Computed values

In3Al2GaP6 in Cm by r²SCAN => unit cell volume 551.0 Å³, number of formula units Z 2